Compound & Space group & Method & Result \\
\hline
Sr2Ag2NiO2Se2 & I4/mmm, tetragonal & MACE-MPA-0 (machine-learned potential) & shear modulus (Hill average) 26.13 GPa; Young's modulus (Hill average) 64.82 GPa; elastic constant C11 93.08 GPa; elastic constant C12 38.21 GPa; elastic constant C13 24.41 GPa; elastic constant C33 45.07 GPa \\
SnCd2ZnSe4 & P1, triclinic & PET-OMAD-S+D3(BJ) (machine-learned potential) & shear modulus (Hill average) 11.87 GPa; Young's modulus (Hill average) 32.65 GPa; Poisson's ratio (Hill average) 0.376; longitudinal speed of sound in a polycrystal 3.157 km/s; transverse speed of sound in a polycrystal 1.409 km/s; elastic Debye temperature 161.5 K \\